Simulation summary

MACE-MPA-0 (machine-learned potential) run on ScPbSe2I (I-4m2, #119) finished: volume of the conventional unit cell (Z = 2) = 357.3 Å³
PBE+D3(BJ) run on ZnO (P4/nmm) finished: conventional cell volume = 53.78 Å³, number of atoms in the cell = 4, volume per atom = 13.45 Å³
r2SCAN+rVV10 run on InGeF3 (Cm, #8) finished: unit-cell volume = 195.8 Å³, number of formula units Z = 2, volume per atom = 19.58 Å³
MACE-MPA-0 (machine-learned potential) run on Cr2CoB2 (Immm) finished: conventional cell volume = 86.53 Å³, number of formula units Z = 2, volume per atom = 8.653 Å³
r2SCAN-L run on ZrTa2SiC4 (P3m1) finished: unit cell volume (8 atoms) = 109.8 Å³, volume per atom = 13.73 Å³
r2SCAN+rVV10 run on Ta5Ga2As (I4/mcm, #140) finished: unit-cell volume (32 atoms) = 522.6 Å³
DFT (PBEsol) run on BaPbS2 (R-3m, #166) finished: unit cell volume (hexagonal axes) = 343.9 Å³, number of formula units Z = 3
r2SCAN meta-GGA run on PtCoNi2Si2 (P4mm) finished: volume of the conventional unit cell (6 atoms) = 71.20 Å³
r2SCAN meta-GGA run on Al2NiSi (P63/mmc, #194) finished: cell volume = 111.1 Å³, number of atoms in the cell = 8
HSE06 hybrid DFT run on CaCuAsN (P4/nmm, #129) finished: unit cell volume = 126.1 Å³, number of formula units Z = 2
HSE06 hybrid DFT run on Pt5CuAl4 (P4/mmm, #123) finished: cell volume = 141.7 Å³, number of formula units Z = 1
DFT (PBEsol) run on MgCd2Te3 (P3m1) finished: unit-cell volume (12 atoms) = 407.3 Å³